DFT results

Within r2SCAN, Pd2InSb (space group P-6m2) is found to have a ρ × λ (worst axis) of 18.2 ×10⁻¹⁶ Ω m².

Hf2Ta4Al3C3 (space group #15) was studied in r2SCAN, where its ρ × λ (worst axis) equals 38.3 ×10⁻¹⁶ Ω m².

Within r2SCAN, SrSnSi (space group #12) is found to have a ρ × λ (worst axis) of 228 ×10⁻¹⁶ Ω m².

In2Sn (space group #139) was studied in r2SCAN, where its ρ × λ (worst axis) equals 8.99 ×10⁻¹⁶ Ω m².

SmRh2Ge2 (space group I4/mmm) was studied in r2SCAN, where its ρ × λ (worst axis) equals 20.6 ×10⁻¹⁶ Ω m².

Within r2SCAN, Nb4WGe3 (space group I4/mcm) is found to have a ρ × λ (worst axis) of 21.0 ×10⁻¹⁶ Ω m².

Ca4AgSn3 (space group #123) was studied in r2SCAN, where its ρ × λ (worst axis) equals 22.5 ×10⁻¹⁶ Ω m².

Within r2SCAN, Ti2MoCo6Ni3 (space group #160) is found to have a ρ × λ (worst axis) of 39.8 ×10⁻¹⁶ Ω m² and a current spin polarization of -16 %.

Within r2SCAN, Sc3Cu2Cd (space group P4/mmm) is found to have a ρ × λ (worst axis) of 11.4 ×10⁻¹⁶ Ω m².

Within r2SCAN, SrAgAu2Ga2 (space group P-3m1) is found to have a ρ × λ (worst axis) of 32.8 ×10⁻¹⁶ Ω m².

Ti2Nb2GaC3 (space group #194) was studied in r2SCAN, where its ρ × λ (worst axis) equals 16.0 ×10⁻¹⁶ Ω m².

Within r2SCAN, Y4Nb2In3C3 (space group #15) is found to have a ρ × λ (worst axis) of 88.9 ×10⁻¹⁶ Ω m².

Within r2SCAN, Cu2GaSe3 (space group #9) is found to have a ρ × λ (worst axis) of 34.4 ×10⁻¹⁶ Ω m².

Within r2SCAN, Nb4Mn5Al (space group #123) is found to have a ρ × λ (worst axis) of 56.5 ×10⁻¹⁶ Ω m² and a current spin polarization of 2 %.

Mg2NiIr (space group #123) was studied in r2SCAN, where its ρ × λ (worst axis) equals 13.0 ×10⁻¹⁶ Ω m².

Within r2SCAN, Y2Ir3CuAl4 (space group #115) is found to have a ρ × λ (worst axis) of 23.9 ×10⁻¹⁶ Ω m².

Within r²SCAN+rVV10, BaLaAu2Sb2 (space group #194) is found to have a ρ × λ (worst axis) of 73.4 ×10⁻¹⁶ Ω m².

Within r2SCAN, Ca3PtGa3 (space group #12) is found to have a ρ × λ (worst axis) of 41.9 ×10⁻¹⁶ Ω m².

Within r2SCAN, LaAgCd (space group #187) is found to have a ρ × λ (worst axis) of 19.8 ×10⁻¹⁶ Ω m².

Within r2SCAN, triiron aluminide (space group #123) is found to have a ρ × λ (worst axis) of 14.1 ×10⁻¹⁶ Ω m² and a current spin polarization of 75 %.

FePd6Au3 (space group #11) was studied in r2SCAN, where its ρ × λ (worst axis) equals 16.9 ×10⁻¹⁶ Ω m² and its current spin polarization equals 56 %.

Within r2SCAN, HfTi2Ni9 (space group #123) is found to have a ρ × λ (worst axis) of 69.4 ×10⁻¹⁶ Ω m².

SrPd5P2 (space group Immm) was studied in r2SCAN, where its ρ × λ (worst axis) equals 21.6 ×10⁻¹⁶ Ω m².

Within r²SCAN+rVV10, ordered PdTe1.5Se0.5 (space group #12) is found to have a ρ × λ (worst axis) of 41.7 ×10⁻¹⁶ Ω m².

Y3RhIr2In3 (space group P-62m) was studied in r2SCAN, where its ρ × λ (worst axis) equals 29.3 ×10⁻¹⁶ Ω m².

Within r²SCAN+rVV10, Sr2PtBi2 (space group C2/m) is found to have a ρ × λ (worst axis) of 58.8 ×10⁻¹⁶ Ω m² and a current spin polarization of 9 %.

SrIr6Si4 (space group #187) was studied in r2SCAN, where its ρ × λ (worst axis) equals 24.5 ×10⁻¹⁶ Ω m².

Ru2MnGa (space group #123) was studied in r2SCAN, where its ρ × λ (worst axis) equals 119 ×10⁻¹⁶ Ω m².

Mg2Ag2Au3 (space group #12) was studied in r2SCAN, where its ρ × λ (worst axis) equals 13.1 ×10⁻¹⁶ Ω m².

Within r2SCAN, Ga5Al6 (space group #12) is found to have a ρ × λ (worst axis) of 9.07 ×10⁻¹⁶ Ω m².

Within r2SCAN, Ba3MgZn3 (space group #63) is found to have a ρ × λ (worst axis) of 41.5 ×10⁻¹⁶ Ω m² and a current spin polarization of 13 %.

SrCa6Sn3N2 (space group #65) was studied in r2SCAN, where its ρ × λ (worst axis) equals 469 ×10⁻¹⁶ Ω m².